DFT results

Q: What does mTASK give for Ge5STe4 [R-3m, rhombohedral]?
A: The median energy of the optical transitions is 1.472 eV.

Q: What does DFT-LDA give for 4H-tin disulfide [P6_3mc, hexagonal] (-1% uniaxial strain along [11-20])?
A: The median energy of the optical transitions is 5.108 eV.

Task: estimate the DFT (PBEsol) result for YBiCu2Te4 [P2/m, monoclinic].
Answer: median energy of the optical transitions 2.731 eV

Q: What does r2SCAN meta-GGA give for BaPbCu2Se2F2 [P4mm]?
A: The median energy of the optical transitions is 4.904 eV.

Task: estimate the r2SCAN meta-GGA result for Mg2CdO3 [P2/m, monoclinic].
Answer: median energy of the optical transitions 9.800 eV

Q: What does mBJ give for LaTaN2O [Fmmm, orthorhombic] (started as Fmmm)?
A: The median energy of the optical transitions is 5.498 eV.

Task: estimate the HSE06+BSE result for H4GeNBr3 [R3, rhombohedral] (on the lattice of H4GeNCl3).
Answer: median energy of the optical transitions 4.513 eV

Q: What does HSE06 hybrid DFT give for SrSbAsO6 [P312, trigonal]?
A: The median energy of the optical transitions is 11.97 eV.